Computed values

| compound | space group | functional | band gap increase from HSE06 to G0W0 [eV] |
|---|---|---|---|
| RbAg2Br3 | Cmcm | derived from G₀W₀@HSE06 | 1.14 |